[SevenNet-l3i5+D3(BJ) (machine-learned potential)] rubidium gold aluminum fluoride Rb₂AuAlF₆ [Fm3̄m]: cell volume = 646.2 Å³, number of atoms in the cell = 40
[r2SCAN] ZnGe2MoO8 [P2]: cell volume = 119.9 Å³, number of formula units Z = 1, volume per atom = 9.990 Å³
[PBE] nickel trialuminide [R3̄m]: cell volume (hexagonal axes, Z = 3) = 174.7 Å³
[rVV10] calcium cadmium iodide CaCdI₄ [C2/m]: cell volume = 459.8 Å³, number of atoms in the cell = 12
[PBE] LiSrAuBiAs [P4/nmm]: cell volume (Z = 2) = 250.1 Å³, volume per atom = 25.01 Å³
[vdW-DF-cx] TiCu2Al5 [I4/mmm]: cell volume = 229.4 Å³, number of formula units Z = 2
[vdW-DF-cx] NiCu3 [Pm-3m]: cell volume = 44.27 Å³, number of formula units Z = 1, volume per atom = 11.07 Å³
[HSE06] barium arsenide Ba₄As [Pm3̄m]: cell volume (Z = 1) = 285.6 Å³, volume per atom = 57.11 Å³
[SCAN+rVV10] hafnium zinc nitride Hf₂ZnN [P6₃/mmc]: cell volume (Z = 2) = 120.7 Å³
[r2SCAN] RbSrCO₃F [P6̄m2]: cell volume (Z = 1) = 116.2 Å³
[MACE-MPA-0 (machine-learned potential)] Ag₃Al₄ intermetallic [R3m]: cell volume (hexagonal axes, Z = 3) = 353.4 Å³, volume per atom = 16.83 Å³
[MACE-MPA-0 (machine-learned potential)] MnCo₂Al intermetallic [P4/mmm]: cell volume = 187.2 Å³, number of atoms in the cell = 16, volume per atom = 11.70 Å³
[r2SCAN] Mg4NbBiN6 [Cm]: cell volume (Z = 2) = 331.5 Å³
[r2SCAN] indium gallium aluminum arsenide InGaAl₄As₆ [C222]: cell volume = 568.4 Å³, number of formula units Z = 2
[PBE] MgTaHg₆ intermetallic [P6̄m2]: cell volume (Z = 1) = 171.8 Å³
[r2SCAN] Mg₂Cr₈Ir₄Pd₉Ag [P4/mmm]: cell volume = 347.8 Å³, number of atoms in the cell = 24, volume per atom = 14.49 Å³